At the DFT-PBEsol level, In2 Ni1 Pd5 Sn4 (#71) shows a volume of the conventional unit cell (Z = 2) of 468.5 Å³.
According to DFT-r2SCAN, Cu1 Mg2 Zn1 (#123) has a unit cell volume of 64.80 Å³ and a number of atoms in the cell of 4.
At the DFT-r2SCAN level, Al2 H7 K1 (#2) shows a cell volume V of 112.1 Å³ and a number of formula units Z of 1.
At the DFT-r2SCAN level, rutile osmium dioxide shows a volume of the conventional unit cell (6 atoms) of 63.72 Å³.
According to DFT-PBEsol, ordered Cu$_{2}$CdGeSe$_{0.5}$S$_{0.5}$Te$_{3}$ (#8) has a cell volume V (32 atoms) of 832.6 Å³ and a volume per atom of 26.02 Å³.
According to DFT-PBEsol, Mo (P63/mmc) has a unit cell volume (2 atoms) of 31.27 Å³.
According to DFT-PBEsol, Al2 In2 S1 Se3 (#8) has a conventional cell volume of 441.8 Å³ and a number of formula units Z of 2.
At the DFT-r2SCAN level, ordered ZnSe$_{0.5}$Te$_{0.5}$ (#160) shows a cell volume (hexagonal axes) of 307.5 Å³ and a number of atoms in the cell of 12.
At the DFT-r2SCAN level, Ca2 Cu7 Ga1 (#115) shows a unit cell volume of 163.8 Å³, a number of formula units Z of 1 and a volume per atom of 16.38 Å³.
According to r2SCAN+U, Rb2LiCeI6 (Fm-3m) has a unit-cell volume of 1788 Å³ and a number of atoms in the cell of 40.
According to PET-OMAD-S (machine-learned potential), La4AsPTe2 (Pmm2) has a cell volume (Z = 1) of 242.8 Å³.
According to r2SCAN+D4, P2 S1 Se2 (#1) has a volume of the conventional unit cell of 254.0 Å³ and a number of atoms in the cell of 10.
At the AM05 level, cubic perovskite AlBiO$_{3}$ shows a unit cell volume of 52.71 Å³, a number of atoms in the cell of 5 and a volume per atom of 10.54 Å³.
At the DFT-r2SCAN level, Mo2 O5 Sr1 (#166) shows a cell volume V (hexagonal axes, 192 atoms) of 2298 Å³.
According to PET-OMAD-S (machine-learned potential), Cu4 Li1 Ti1 (#216) has a unit cell volume of 308.0 Å³, a number of atoms in the cell of 24 and a volume per atom of 12.83 Å³.
According to PW91, GeS (germanium monosulfide) (#160) has a cell volume V (hexagonal axes, Z = 3) of 124.9 Å³.